Task: estimate the r²SCAN result for Ba3Sc2O5Te (space group P4/mmm, No. 123).
Answer: K_0 81 GPa

Q: What does r²SCAN+D3(BJ) give for C18H10S4 (space group P-1, No. 2) (remark: without LO-TO splitting)?
A: The highest phonon wavenumber at q = 0 (without LO–TO splitting) is 3209 cm-1.

Task: estimate the r²SCAN+U result for a neutral Fe vacancy in FeAsO4 (space group P-1) (Fe-rich).
Answer: change in net magnetisation 4 μ_B

Task: estimate the r²SCAN+rVV10 result for K3PmDy2S6 (space group C2/m, No. 12) (remark: 4f levels left out).
Answer: energy above the ground-state hull 2 meV/atom and mass per unit volume 4.16 g/cc

Task: estimate the r²SCAN result for Ta6MnGa2 (space group P-62m).
Answer: reflectivity at 450 nm 52 %, reflectivity at 550 nm 55 %, reflectivity at 633 nm 56 % and reflectivity at 650 nm 56 %

Q: What does r²SCAN+rVV10 give for Ag3MnSe4 (space group I-42m)?
A: The site-resolved magnetic moment (Mn) is 3.26 μ_B and the site-resolved magnetic moment (Se) is -0.18 μ_B.

Q: What does r²SCAN+rVV10 shifted to the HSE06 gap give for Ce4Te3S4 (space group C2/m)?
A: The refractive index along the b axis at 589 nm is 2.44, the principal refractive index at 589 nm (axis inclined 50° to c) is 2.50 and the refractive index n at 39° from [100] (λ = 589 nm) is 2.73.

Q: What does HSE06 + SOC give for holes in ordered CdTe0.5S0.5 (space group R3m, No. 160)?
A: The S (300 K, doping 1e+18 cm⁻³) is 403 μV/K, the S (300 K, doping 1e+19 cm⁻³) is 216 μV/K, the S (300 K, doping 1e+20 cm⁻³) is 80 μV/K and the S (300 K, doping 1e+21 cm⁻³) is 18 μV/K.

Q: What does r²SCAN with HSE06 band edges give for a beryllium vacancy (VBe) in ZnBe3Se4 (space group P-43m, No. 215) (in the growth limit that most favours this defect)?
A: The formation energy at the VBM for charge state +2 is 1.95 eV, the formation energy at the VBM for charge state -1 is 2.57 eV and the formation energy at the VBM for charge state -2 is 3.81 eV.

Q: What does derived from DFT (r²SCAN) give for chalcopyrite MgGeP2?
A: The band gap of the r2SCAN starting point for G0W0 is 1.74 eV.

Task: estimate the r²SCAN result for Ba2Ag3Zn4Ga (space group P-4m2, No. 115).
Answer: elastic tensor component C11 78.7 GPa, elastic tensor component C12 25.5 GPa, elastic tensor component C13 46.7 GPa, elastic tensor component C33 61.0 GPa, elastic tensor component C44 14.7 GPa and elastic tensor component C66 3.1 GPa

Q: What does r²SCAN+DMFT at 833 K with U = 11.7 eV, J = 1.29 eV and a fixed double counting, paramagnetic give for Ni6AlSi (space group P4/mmm, No. 123) (u: 11.7, j: 1.29, double counting: fixed, bands: r2scan, kelvin: 833)?
A: The energy gap from paramagnetic DMFT is 0.0 eV and the largest dynamically screened local magnetic moment along a single axis in the paramagnetic phase (DMFT) is 0.20 μ_B.

Task: estimate the r²SCAN result for Pt7Ge2Sb (space group I4/mmm).
Answer: average Bader volume per Pt atom 18.4 Å³, average Bader volume per Ge atom 10.9 Å³ and average Bader volume per Sb atom 15.5 Å³

Task: estimate the EAM (force field) result for TiCu3 (space group Pm-3m, No. 221).
Answer: arithmetic mean of the Voigt and Reuss shear moduli 19.65 GPa, E_VRH 54.14 GPa, C11 78.04 GPa, C12 71.58 GPa, C44 51.06 GPa and VRH Poisson's ratio 0.378

Task: estimate the PBEsol result for CaAg2SiS4 (space group I222, No. 23).
Answer: polycrystalline shear wave velocity 1.840 km/s and Debye temperature Θ_D from the average sound velocity 226.4 K

Q: What does r²SCAN + SOC give for holes in Re4Si7 (space group Cm) (remark: The undoped crystal's own electrons and holes change the coefficient by 10 μV/K or more up to 10¹⁹ per cm³ at 300 K, up to 10²⁰ at 600 K and up to 10²⁰ at 900 K, and the second set's often at heavier doping and lower temperature too. Those values, of which some even have their sign reversed, hang on the overlap, and on giving electrons and holes the same relaxation time. HSE06 gives these bands a gap of 0.25 eV)?
A: The S (900 K, doping 1e+18 cm⁻³) is -11 μV/K, the S (900 K, doping 1e+19 cm⁻³) is -6 μV/K, the S (900 K, doping 1e+20 cm⁻³) is 38 μV/K and the S (900 K, doping 1e+21 cm⁻³) is 53 μV/K.

Task: estimate the r²SCAN+rVV10 result for CaTe (100) on top of Ar (111).
Answer: work of separation 0.122 J/m2, shortest distance across the interface 4.18 Å and interfacial dipole shift 0.0744 eV

Task: estimate the r²SCAN+U result for FeInTeO6 (space group P4_2nm, No. 102).
Answer: shortest Te–O bond length 1.93 Å, shortest Fe–O bond length 2.03 Å and shortest In–O bond length 2.12 Å

Task: estimate the DD-r²SCANH with spin-orbit coupling result for Sr2ZnSn2OS6 (space group P-42_1m, No. 113) (with r2SCAN cell and atomic positions).
Answer: computed band gap 3.88 eV
Experiment gives it a band gap of 3.52 eV (tetragonal).

Q: What does r²SCAN give for PtGeO (space group Pca21) (remark: doubtful)?
A: The harmonic mean of the directional hole effective masses is 1.615 m_0.

Task: estimate the r²SCAN result for RbNaInF5 (space group C2/c).
Answer: electron occupation of the 2p subshell per fluorine atom 5.7 and F 2p-band center vs. VBM (occupied states) -0.84 eV

Task: estimate the r²SCAN result for CaScPt2Ga4 (space group Amm2, No. 38).
Answer: density of electronic states at ε_F 0.42 per eV per atom

Task: estimate the vdW-DF-C09 result for VMoNi8 (space group P4/m, No. 83).
Answer: electronic DOS in a window of about ±0.2 eV centered on the Fermi energy 1.184 states/eV per atom

Q: What does r²SCAN give for Zr6Zn23Si (space group Fm-3m, No. 225)?
A: The K_0 is 114 GPa.

Task: estimate the r²SCAN+rVV10 with HSE06 band edges result for Si on Al's site in Ag2Al2Te3S (space group C2).
Answer: 0–0 transition energy for hole capture starting from charge state -1 1.41 eV, d_FC (hole capture, initial charge state -1) 0.60 eV, emission peak energy for radiative hole capture in charge state -1 0.81 eV and FWHM at 300 K of the luminescence from hole capture by a centre of charge -1 0.42 eV

Task: estimate the r²SCAN result for Y3Rh4As4 (space group Immm, No. 71).
Answer: band center ε_4p − E_F of occupied As states -4.20 eV

Q: What does r²SCAN give for Hf2NbZn (space group P4/mmm, No. 123)?
A: The D(E_F) with spin-orbit interaction is 1.07 per eV per atom and the binding energy per atom relative to free atoms (SOC included) is 5.05 eV/atom.

Task: estimate the r²SCAN result for Sc5As3 (space group Pnma, No. 62).
Answer: density of electronic states at ε_F 0.71 per eV per atom

Task: estimate the r²SCAN result for RhPd3Si2 (space group Pmc2_1, No. 26).
Answer: elastic tensor component C11 271 GPa, elastic tensor component C12 157 GPa, elastic tensor component C13 171 GPa, elastic tensor component C22 299 GPa, elastic tensor component C23 156 GPa and elastic tensor component C33 224 GPa

Q: What does r²SCAN give for Sr2BiSbO6 (space group C2/m)?
A: The static dielectric constant ε_0 is 27.8.

Q: What does r²SCAN give for ScPdSn (space group P-62c)?
A: The ρ × λ (worst axis) is 76.7 ×10⁻¹⁶ Ω m².

Task: estimate the r²SCAN result for Y6NiS4 (space group Cmcm).
Answer: electric field gradient V_zz at Ni 5.06 ×10²¹ V/m², quadrupole asymmetry parameter for nickel 0.88, absolute value of the nuclear quadrupole coupling constant of nickel 19.8 MHz and frequency of the uppermost Ni NQR line 11.1 MHz